Ni19Ge12 (space group C2), (100) surface, ending in Ni6Ge3 over Ge
functional: r²SCAN
surface formation energy: 1.51 J/m^2

CoPdNi3 (space group Cm, no. 8), (010) surface, slab thickness = 6.4 Å
functional: GGA-PBEsol
surface formation energy: 2.42 J/m^2

SmPdSn (space group Pnma, no. 62), (001) surface, terminated by PdSn over Sm
functional: r²SCAN
surface formation energy: 1.36 J/m^2

tetragonal TlInSe2 (space group I4/mcm, no. 140), (110) surface
functional: r²SCAN
remark: may be polar
surface formation energy: 0.58 J/m^2

RhPd5 (space group P4/mmm, no. 123), (101) surface, slab thickness = 8.0 Å
functional: r²SCAN
surface formation energy: 1.91 J/m^2

LaCd2 (space group P6/mmm), (10-12) surface
functional: r²SCAN
surface formation energy: 0.84 J/m^2

Hf5Ga (space group Cmmm, no. 65), (010) surface, slab thickness = 6.5 Å
functional: r2SCAN+SOC
remark: doubtful: it includes the strain energy of another functional's geometry
surface formation energy: 2.11 J/m^2

Li20Sr10GeSi8O36(O2)2 (space group P1), (011) surface
functional: r²SCAN
remark: perhaps lowered by a distortion
surface formation energy: 0.95 J/m^2

Ag3Cu (space group P4/nmm, no. 129), (100) surface, slab thickness = 4.3 Å
functional: r²SCAN
surface formation energy: 1.20 J/m^2

Cr3GeN (space group P-421m, no. 113), (100) surface
functional: r²SCAN
surface formation energy: 1.56 J/m^2

ScRhSi (space group Pnma, no. 62), (102) surface
functional: r²SCAN
surface formation energy: 1.88 J/m^2

KAuO2 (space group Cmcm), (100) surface, 10.8 Å film
functional: r2SCAN+D4
surface formation energy: 0.31 J/m^2

Cs2HgGe (space group Cmcm, no. 63), (310) surface
functional: r²SCAN
surface formation energy: 0.24 J/m^2

Y2In12Sn10PTe23 (space group Imm2, no. 44), (013) surface
functional: r2SCAN+rVV10
surface formation energy: 0.40 J/m^2

Sr5Ta4O15 (space group P-3m1, no. 164), (10-13) surface
functional: r²SCAN
surface formation energy: 1.13 J/m^2

Co20Al3B6 (space group Fm-3m, no. 225), (110) surface
functional: r²SCAN
surface formation energy: 2.53 J/m^2

orthorhombic CoSe2, (110) surface, terminated by Se over Se and 2 Co
functional: r²SCAN
surface formation energy: 0.71 J/m^2

Ag3Cu3P2S8 (space group P1, no. 1), (011) surface
functional: r2SCAN+rVV10
surface formation energy: 0.38 J/m^2

tetragonal Ruddlesden-Popper Sr3Hf2O7 (space group I4/mmm, no. 139), (001) surface, terminated by O over Sr
functional: r²SCAN
surface formation energy: 0.93 J/m^2

NaAl(CN2)2 (space group Pnnm), (101) surface
functional: r²SCAN
surface formation energy: 0.43 J/m^2

AlC2P (space group I-42d), (116) surface
functional: r²SCAN
remark: may be polar
surface formation energy: 2.68 J/m^2

Mg4P6N12Te (space group P1, no. 1), (1-10) surface
functional: r²SCAN
remark: may be polar
surface formation energy: 1.42 J/m^2

ScNbGe (space group I4/mmm, no. 139), (001) surface, slab thickness = 22.2 Å
functional: WC
remark: doubtful: it includes the strain energy of another functional's geometry
surface formation energy: 1.08 J/m^2

SrV4O9 (space group P4/n, no. 85), (001) surface, terminated by Sr over 4 O and 4 V
functional: r2SCAN+U
surface formation energy: 0.49 J/m^2

Ba3WN4 (space group Pbca, no. 61), (100) surface
functional: r²SCAN
surface formation energy: 0.59 J/m^2

chalcopyrite MgSiP2, (102) surface
functional: r²SCAN
surface formation energy: 0.91 J/m^2

Y5Ni2Rh3 (space group R-3m, no. 166), (10-17) surface
functional: r²SCAN
surface formation energy: 1.31 J/m^2

ScTi2Ru3 (space group P4/mmm, no. 123), (111) surface
functional: GGA-PBEsol
surface formation energy: 2.80 J/m^2

UHf3C4 (space group R-3m, no. 166), (01-18) surface
functional: r²SCAN
surface formation energy: 1.67 J/m^2

BaAu2Sb2 (space group P21/m, no. 11), (100) surface, terminated by Au over BaAuSb
functional: r2SCAN+rVV10
surface formation energy: 0.71 J/m^2

TiNbO4 (space group P21212, no. 18), (101) surface
functional: r²SCAN
surface formation energy: 1.08 J/m^2

Mg6GeN2Se (space group Fm-3m, no. 225), (100) surface
functional: r²SCAN
remark: may be polar
surface formation energy: 1.18 J/m^2